Computed values

We ran r2SCANh on SrLaAgH6 [I4mm] and found that its total spin moment is 0.00 μB per formula unit.